Simulation summary

At the AM05 level, fcc copper shows a unit cell volume (4 atoms) of 45.27 Å³ and a volume per atom of 11.32 Å³.